Calculated properties

r²SCAN with spin–orbit coupling run on calcium zinc oxysulfide in P63mc, hexagonal, conduction electrons finished: Seebeck coefficient at 900 K (doping 1e+18 per cm³) = -481 μV/K, Seebeck coefficient at 900 K (doping 1e+19 per cm³) = -286 μV/K, Seebeck coefficient at 900 K (doping 1e+20 per cm³) = -120 μV/K
r²SCAN with spin–orbit coupling run on ScPtBi in F-43m, holes (remark: The undoped crystal's own electrons and holes change the coefficient by 10 μV/K or more up to 10¹⁹ per cm³ at 300 K, up to 10²⁰ at 600 K and up to 10²⁰ at 900 K, and the second set's often at heavier doping and lower temperature too. Those values, of which some even have their sign reversed, hang on the gap, and on giving electrons and holes the same relaxation time. HSE06 gives these bands no gap) finished: Seebeck coefficient at 900 K (doping 1e+18 per cm³) = -3 μV/K, Seebeck coefficient at 900 K (doping 1e+19 per cm³) = 15 μV/K, Seebeck coefficient at 900 K (doping 1e+20 per cm³) = 119 μV/K, Seebeck coefficient at 900 K (doping 1e+21 per cm³) = 75 μV/K
r²SCAN with spin–orbit coupling run on MgCdZn2Te4 in I-42m, tetragonal, conduction electrons finished: Seebeck coefficient at 900 K (doping 1e+18 per cm³) = -413 μV/K, Seebeck coefficient at 900 K (doping 1e+19 per cm³) = -232 μV/K, Seebeck coefficient at 900 K (doping 1e+20 per cm³) = -130 μV/K
r²SCAN with spin–orbit coupling run on monoclinic cobalt diarsenide, conduction electrons (remark: The undoped crystal's own electrons and holes change the coefficient by 10 μV/K or more up to 10¹⁸ per cm³ at 300 K, up to 10²⁰ at 600 K and up to 10²⁰ at 900 K, and the second set's often at heavier doping and lower temperature too. Those values hang on the gap, and on giving electrons and holes the same relaxation time. r2SCAN usually makes a gap too narrow. HSE06 gives these bands a gap of 0.28 eV) finished: Seebeck coefficient at 900 K (doping 1e+18 per cm³) = -36 μV/K, Seebeck coefficient at 900 K (doping 1e+19 per cm³) = -51 μV/K, Seebeck coefficient at 900 K (doping 1e+20 per cm³) = -183 μV/K, Seebeck coefficient at 900 K (doping 1e+21 per cm³) = -198 μV/K
HSE06 with spin–orbit coupling run on SrZnPF in P4/nmm, electrons finished: Seebeck coefficient at 900 K (doping 1e+18 per cm³) = -524 μV/K, Seebeck coefficient at 900 K (doping 1e+19 per cm³) = -327 μV/K, Seebeck coefficient at 900 K (doping 1e+20 per cm³) = -148 μV/K
HSE06 with spin–orbit coupling run on B8O in Cm, electrons finished: Seebeck coefficient at 900 K (doping 1e+18 per cm³) = -734 μV/K, Seebeck coefficient at 900 K (doping 1e+19 per cm³) = -536 μV/K, Seebeck coefficient at 900 K (doping 1e+20 per cm³) = -339 μV/K, Seebeck coefficient at 900 K (doping 1e+21 per cm³) = -149 μV/K
r²SCAN with spin–orbit coupling run on MgTiN2 in Pnma, orthorhombic, hole carriers (remark: The undoped crystal's own electrons and holes change the coefficient by 10 μV/K or more up to 10¹⁸ per cm³ at 900 K, and the second set's often at heavier doping and lower temperature too. Those values hang on the gap, and on giving electrons and holes the same relaxation time. r2SCAN usually makes a gap too narrow. HSE06 gives these bands a gap of 1.65 eV) finished: Seebeck coefficient at 900 K (doping 1e+18 per cm³) = 507 μV/K, Seebeck coefficient at 900 K (doping 1e+19 per cm³) = 351 μV/K, Seebeck coefficient at 900 K (doping 1e+20 per cm³) = 169 μV/K
r²SCAN with spin–orbit coupling run on FeSi-type RhSn, conduction electrons (remark: The undoped crystal's own electrons and holes change the coefficient by 10 μV/K or more up to 10²¹ per cm³ at 300 K, up to 10²¹ at 600 K and up to 10²¹ at 900 K, and the second set's often at heavier doping and lower temperature too. Those values, of which some even have their sign reversed, hang on the overlap, and on giving electrons and holes the same relaxation time. HSE06 gives these bands no gap) finished: Seebeck coefficient at 900 K (doping 1e+18 per cm³) = 30 μV/K, Seebeck coefficient at 900 K (doping 1e+19 per cm³) = 30 μV/K, Seebeck coefficient at 900 K (doping 1e+20 per cm³) = 27 μV/K, Seebeck coefficient at 900 K (doping 1e+21 per cm³) = -15 μV/K
HSE06 with spin–orbit coupling run on K2Hg3Ge2S8 in C2, holes finished: Seebeck coefficient at 900 K (doping 1e+18 per cm³) = 613 μV/K, Seebeck coefficient at 900 K (doping 1e+19 per cm³) = 416 μV/K, Seebeck coefficient at 900 K (doping 1e+20 per cm³) = 226 μV/K, Seebeck coefficient at 900 K (doping 1e+21 per cm³) = 85 μV/K
HSE06 with spin–orbit coupling run on AgAl3As2Te2 in P-4m2, electrons finished: Seebeck coefficient at 900 K (doping 1e+18 per cm³) = -574 μV/K, Seebeck coefficient at 900 K (doping 1e+19 per cm³) = -377 μV/K, Seebeck coefficient at 900 K (doping 1e+20 per cm³) = -198 μV/K, Seebeck coefficient at 900 K (doping 1e+21 per cm³) = -112 μV/K
r²SCAN with spin–orbit coupling run on barium disilicate in Pnma, orthorhombic, conduction electrons finished: Seebeck coefficient at 900 K (doping 1e+18 per cm³) = -547 μV/K, Seebeck coefficient at 900 K (doping 1e+19 per cm³) = -350 μV/K, Seebeck coefficient at 900 K (doping 1e+20 per cm³) = -166 μV/K
HSE06 with spin–orbit coupling run on ZrTe5 in Cmcm, holes finished: Seebeck coefficient at 900 K (doping 1e+18 per cm³) = -48 μV/K, Seebeck coefficient at 900 K (doping 1e+20 per cm³) = 135 μV/K
r²SCAN with spin–orbit coupling run on chalcostibite copper antimony disulfide, hole carriers (remark: The undoped crystal's own electrons and holes change the coefficient by 10 μV/K or more up to 10¹⁹ per cm³ at 900 K, and the second set's often at heavier doping and lower temperature too. Those values, of which some even have their sign reversed, hang on the gap, and on giving electrons and holes the same relaxation time. r2SCAN usually makes a gap too narrow) finished: Seebeck coefficient at 900 K (doping 1e+18 per cm³) = -126 μV/K, Seebeck coefficient at 900 K (doping 1e+19 per cm³) = 535 μV/K, Seebeck coefficient at 900 K (doping 1e+20 per cm³) = 400 μV/K, Seebeck coefficient at 900 K (doping 1e+21 per cm³) = 208 μV/K
HSE06 with spin–orbit coupling run on WMo2Te2Se4 in P3m1, trigonal, hole carriers finished: Seebeck coefficient at 900 K (doping 1e+18 per cm³) = -126 μV/K, Seebeck coefficient at 900 K (doping 1e+19 per cm³) = 406 μV/K, Seebeck coefficient at 900 K (doping 1e+20 per cm³) = 300 μV/K, Seebeck coefficient at 900 K (doping 1e+21 per cm³) = 116 μV/K
r²SCAN with spin–orbit coupling run on Ba3Bi2MgO9 in P-3m1, trigonal, hole carriers (remark: The undoped crystal's own electrons and holes change the coefficient by 10 μV/K or more up to 10²¹ per cm³ at 300 K, up to 10²¹ at 600 K and up to 10²¹ at 900 K, and the second set's often at heavier doping and lower temperature too. Those values, of which some even have their sign reversed, hang on the overlap, and on giving electrons and holes the same relaxation time. r2SCAN can close a real gap. HSE06 gives these bands a gap of 0.74 eV) finished: Seebeck coefficient at 900 K (doping 1e+18 per cm³) = -49 μV/K, Seebeck coefficient at 900 K (doping 1e+19 per cm³) = -47 μV/K, Seebeck coefficient at 900 K (doping 1e+20 per cm³) = -18 μV/K, Seebeck coefficient at 900 K (doping 1e+21 per cm³) = 151 μV/K
r²SCAN with spin–orbit coupling run on Sr(OH)Cl in P63mc, holes (remark: The holes are so heavy that they may hop rather than move in bands, which the calculation assumes) finished: Seebeck coefficient at 900 K (doping 1e+18 per cm³) = 946 μV/K, Seebeck coefficient at 900 K (doping 1e+19 per cm³) = 748 μV/K, Seebeck coefficient at 900 K (doping 1e+20 per cm³) = 549 μV/K, Seebeck coefficient at 900 K (doping 1e+21 per cm³) = 350 μV/K
HSE06 with spin–orbit coupling run on beryllium hypophosphite in P41212, tetragonal, conduction electrons finished: Seebeck coefficient at 900 K (doping 1e+18 per cm³) = -795 μV/K, Seebeck coefficient at 900 K (doping 1e+19 per cm³) = -597 μV/K, Seebeck coefficient at 900 K (doping 1e+20 per cm³) = -399 μV/K, Seebeck coefficient at 900 K (doping 1e+21 per cm³) = -207 μV/K
HSE06 with spin–orbit coupling run on ZnSeO3·H2O in P21/c, electrons finished: Seebeck coefficient at 900 K (doping 1e+18 per cm³) = -825 μV/K, Seebeck coefficient at 900 K (doping 1e+19 per cm³) = -627 μV/K, Seebeck coefficient at 900 K (doping 1e+20 per cm³) = -428 μV/K, Seebeck coefficient at 900 K (doping 1e+21 per cm³) = -230 μV/K
HSE06 with spin–orbit coupling run on La3SnO6 in R-3, rhombohedral, hole carriers (remark: The holes are so heavy that they may hop rather than move in bands, which the calculation assumes) finished: Seebeck coefficient at 900 K (doping 1e+18 per cm³) = 750 μV/K, Seebeck coefficient at 900 K (doping 1e+19 per cm³) = 551 μV/K, Seebeck coefficient at 900 K (doping 1e+20 per cm³) = 351 μV/K, Seebeck coefficient at 900 K (doping 1e+21 per cm³) = 139 μV/K
HSE06 with spin–orbit coupling run on Rb4SnO4 in P-1, triclinic, hole carriers (remark: The holes are so heavy that they may hop rather than move in bands, which the calculation assumes) finished: Seebeck coefficient at 900 K (doping 1e+18 per cm³) = 844 μV/K, Seebeck coefficient at 900 K (doping 1e+19 per cm³) = 646 μV/K, Seebeck coefficient at 900 K (doping 1e+20 per cm³) = 447 μV/K, Seebeck coefficient at 900 K (doping 1e+21 per cm³) = 251 μV/K
HSE06 with spin–orbit coupling run on vanadia in Fdd2, orthorhombic, hole carriers (remark: The holes are so heavy that they may hop rather than move in bands, which the calculation assumes) finished: Seebeck coefficient at 900 K (doping 1e+18 per cm³) = 863 μV/K, Seebeck coefficient at 900 K (doping 1e+19 per cm³) = 664 μV/K, Seebeck coefficient at 900 K (doping 1e+20 per cm³) = 466 μV/K, Seebeck coefficient at 900 K (doping 1e+21 per cm³) = 266 μV/K
HSE06 with spin–orbit coupling run on rhenium ditelluride in P-1, triclinic, conduction electrons finished: Seebeck coefficient at 900 K (doping 1e+18 per cm³) = 87 μV/K, Seebeck coefficient at 900 K (doping 1e+19 per cm³) = -426 μV/K, Seebeck coefficient at 900 K (doping 1e+20 per cm³) = -330 μV/K, Seebeck coefficient at 900 K (doping 1e+21 per cm³) = -142 μV/K
HSE06 with spin–orbit coupling run on zinc germanate in P4122, tetragonal, hole carriers finished: Seebeck coefficient at 900 K (doping 1e+18 per cm³) = 844 μV/K, Seebeck coefficient at 900 K (doping 1e+19 per cm³) = 646 μV/K, Seebeck coefficient at 900 K (doping 1e+20 per cm³) = 447 μV/K, Seebeck coefficient at 900 K (doping 1e+21 per cm³) = 250 μV/K
r²SCAN with spin–orbit coupling run on Ag2HgSiSe4 in I-42m, tetragonal, hole carriers (remark: The undoped crystal's own electrons and holes change the coefficient by 10 μV/K or more up to 10¹⁹ per cm³ at 600 K and up to 10²⁰ at 900 K, and the second set's often at heavier doping and lower temperature too. Those values, of which some even have their sign reversed, hang on the gap, and on giving electrons and holes the same relaxation time. r2SCAN usually makes a gap too narrow. HSE06 gives these bands a gap of 0.94 eV) finished: Seebeck coefficient at 900 K (doping 1e+18 per cm³) = -131 μV/K, Seebeck coefficient at 900 K (doping 1e+19 per cm³) = 34 μV/K, Seebeck coefficient at 900 K (doping 1e+20 per cm³) = 322 μV/K, Seebeck coefficient at 900 K (doping 1e+21 per cm³) = 162 μV/K